DFT-r2SCAN run on Ba2IrB [Cmce] finished: cell volume = 957.8 Å³, number of formula units Z = 8
DFT (LDA) run on CuInSiO4 [I212121] (remark: doubtful: it relaxed to a cell whose proportions differ from the given one's by over 8%) finished: cell volume (28 atoms) = 312.5 Å³
MACE-MPA-0 (machine-learned potential) run on Zn4SiGe3O12 [Cm] (remark: doubtful: it relaxed to a cell whose proportions differ from the given one's by over 8%) finished: cell volume = 581.2 Å³, number of formula units Z = 2, volume per atom = 14.53 Å³
DFT-HSE06 run on NaLa2Al3Hf2O12 [I41/acd] finished: cell volume = 2048 Å³, number of atoms in the cell = 160, volume per atom = 12.80 Å³
DFT-r2SCAN run on KBiP2O7 [P1] finished: cell volume (Z = 1) = 169.3 Å³
r2SCAN+rVV10 run on K2Se5 [P212121] finished: cell volume = 811.7 Å³, number of formula units Z = 4, volume per atom = 28.99 Å³
rSCAN run on nickel disilicide [Fm-3m] finished: cell volume (12 atoms) = 155.9 Å³, volume per atom = 12.99 Å³
DFT-r2SCAN run on Y3Pt2 [P4/mbm] finished: cell volume = 237.6 Å³, number of formula units Z = 2
DFT-r2SCAN run on Mn3Fe2Se6 [Pmm2] finished: cell volume = 275.6 Å³, number of atoms in the cell = 11
SCAN+rVV10 run on Mg2TiGeO6 [C2/m] finished: cell volume = 186.3 Å³, number of atoms in the cell = 20
DFT-r2SCAN run on half-Heusler TiPtGe [F-43m] finished: cell volume = 210.4 Å³, number of formula units Z = 4, volume per atom = 17.53 Å³
DFT-PBE run on Pa2Mo3Al [P63/mmc] finished: cell volume = 230.6 Å³, number of atoms in the cell = 12, volume per atom = 19.22 Å³